Simulation summary

PET-MAD-S 1.6 (machine-learned potential) predicts that Cd2ZnTe3 (I-4m2) has a conventional cell volume of 394.1 Å³, a number of formula units Z of 2 and a volume per atom of 32.84 Å³.
PBEsol gives InTlAg2I4 (P2/m) a conventional cell volume (8 atoms) of 260.2 Å³.
MACE-MPA-0 (machine-learned potential) predicts that Ge2PN3 (P2_1) has a conventional cell volume (12 atoms) of 160.4 Å³.
PBEsol predicts that PtRh2W3 (P4/mmm) has a conventional cell volume of 87.88 Å³, a number of formula units Z of 1 and a volume per atom of 14.65 Å³.
HISS gives PtSrSi2 (R-3m) a conventional cell volume (hexagonal axes, 12 atoms) of 246.3 Å³ and a volume per atom of 20.52 Å³.
TM gives Mo5Lu (P4/mmm) a conventional cell volume (Z = 1) of 101.5 Å³.
HSE06 gives Pb2BeMgP4 (I-4) a conventional cell volume of 371.6 Å³, a number of formula units Z of 2 and a volume per atom of 23.23 Å³.
PBEsol predicts that sphalerite (ZnS) has a conventional cell volume of 153.2 Å³ and a number of atoms in the cell of 8.
B3LYP gives zinc blende CuF a conventional cell volume of 118.6 Å³, a number of atoms in the cell of 8 and a volume per atom of 14.83 Å³.
r2SCAN+rVV10 predicts that HfSSe (P-3m1) has a conventional cell volume of 142.7 Å³ and a number of formula units Z of 2.
PET-OMAD-S (machine-learned potential) gives HgZn2MgSe4 (Fmm2) a conventional cell volume of 792.1 Å³, a number of formula units Z of 4 and a volume per atom of 24.75 Å³.
PBEsol predicts that ZrCuNaTe3 (Cmcm) has a conventional cell volume of 619.2 Å³ and a number of formula units Z of 4.